compound	space group	method	unit cell volume (14 atoms) [Å³]
CaCu4P2	P21/c, no. 14	r²SCAN	207.1